Simulation summary

| Crystal | Space group | Functional | Remark | Net magnetic moment [μB per formula unit] |
|---|---|---|---|---|
| EuFCl | P4/nmm, tetragonal | PBEsol+U | - | 7.00 |
| MnIr4 | I4/m, tetragonal | r2SCAN meta-GGA | not the ground state | 3.40 |
| TiVCo2Bi2 | P-4m2 | DFT-LDA | another spin order may be lower | 0.99 |
| Cu2InAlSe2S2 | C2, monoclinic | r2SCAN meta-GGA | - | 0.00 |
| Ba2YCu2Si2 | R-3m | rev-vdW-DF2 | - | 0.00 |
| CuRu2O6 | P4_2/mnm, tetragonal | r2SCAN+U | - | 0.43 |
| La2BiH3 | C2/m, monoclinic | r2SCANh | - | 0.00 |
| Ir3Si5 | P21/c | r2SCAN meta-GGA | - | 0.00 |
| Hf2Nb2C3 | C2/m, monoclinic | r2SCAN meta-GGA | - | 0.00 |
| B2 MnHg | - | r2SCAN meta-GGA | not the ground state | 4.20 |
| KCo4Ge2 | I4/mcm, tetragonal | DFT (PBE) | another spin order may be lower | 5.19 |
| SrNiF6 | R-3, rhombohedral | r2SCAN meta-GGA | - | 0.00 |